Computed values

[DFT-r2SCAN] calcium yttrium selenide CaY₅Se₆ [C2/m]: bare plasma frequency ωpl = 4.41 eV, rms electron group velocity at EF = 6.48 ×10⁵ m/s, bulk resistivity × electron mean free path = 17.7 ×10⁻¹⁶ Ω m², minimum unscreened plasma frequency = 4.01 eV, highest plasma frequency ωp in any direction = 4.82 eV, ρλ along the most favorable axis = 15.3 ×10⁻¹⁶ Ω m²
[DFT-r2SCAN] Ba₂Pd₅Ga₄ intermetallic [Fmmm]: mean Bader basin volume V_Bader of Ba = 25.8 Å^3, mean Bader basin volume V_Bader of Pd = 21.8 Å^3, mean Bader basin volume V_Bader of Ga = 17.0 Å^3